Q: What does r2SCAN give for YbSe2 [P4/nmm]?
A: The mean Bader charge on ytterbium atoms is 1.72 e and the mean Bader charge on selenium atoms is -0.86 e.

Q: What does r2SCAN+rVV10 give for KBiSnI6 [P312]?
A: The mean Bader charge on potassium atoms is 0.83 e, the mean Bader charge on bismuth atoms is 1.23 e, the mean Bader charge on tin atoms is 1.00 e and the mean Bader charge on iodine atoms is -0.51 e.